La3Ru (Pnma)
functional: r2SCAN
superconducting transition temperature for μ* = 0.10: 6.8 K
superconducting transition temperature for μ* = 0.16: 4.9 K

ZrIrSi (Pnma)
functional: r2SCAN
superconducting transition temperature for μ* = 0.10: 6.2 K
superconducting transition temperature for μ* = 0.16: 3.2 K

La4Rh7Bi6 (Im-3m)
functional: r2SCAN
superconducting transition temperature for μ* = 0.10: 1.5 K
superconducting transition temperature for μ* = 0.16: 0.49 K

Sc3Sb2Te (P63/mmc)
functional: PBEsol + spin-orbit coupling
superconducting transition temperature for μ* = 0.10: 0.00 K
superconducting transition temperature for μ* = 0.16: 0.00 K

As3Se2 (R-3m)
functional: r2SCAN
superconducting transition temperature for μ* = 0.10: 1.2 K
superconducting transition temperature for μ* = 0.16: 0.37 K

NiAs-type PtSb (P63/mmc)
functional: r2SCAN
superconducting transition temperature for μ* = 0.10: 2.6 K
superconducting transition temperature for μ* = 0.16: 1.3 K

KAu5 (P6/mmm)
functional: PBEsol + spin-orbit coupling
superconducting transition temperature for μ* = 0.10: 0.00 K
superconducting transition temperature for μ* = 0.16: 0.00 K

Ta8Rh (I4/mmm)
functional: PBEsol + spin-orbit coupling
superconducting transition temperature for μ* = 0.10: 1.3 K
superconducting transition temperature for μ* = 0.16: 0.32 K

Sc3NiPt2In3 (P-62m)
functional: r2SCAN
superconducting transition temperature for μ* = 0.10: 2.3 K
superconducting transition temperature for μ* = 0.16: 0.80 K

LaMgPdGe2 (I-4m2)
functional: r2SCAN
superconducting transition temperature for μ* = 0.10: 0.00 K
superconducting transition temperature for μ* = 0.16: 0.00 K

Y3Pd2AgIn3 (P-62m)
functional: r2SCAN
superconducting transition temperature for μ* = 0.10: 0.38 K
superconducting transition temperature for μ* = 0.16: 0.00 K

SrPtIn2 (Cmcm)
functional: PBEsol + spin-orbit coupling
superconducting transition temperature for μ* = 0.10: 0.00 K
superconducting transition temperature for μ* = 0.16: 0.00 K

Nb2AuSn (I4/mmm)
functional: r2SCAN
superconducting transition temperature for μ* = 0.10: 0.00 K
superconducting transition temperature for μ* = 0.16: 0.00 K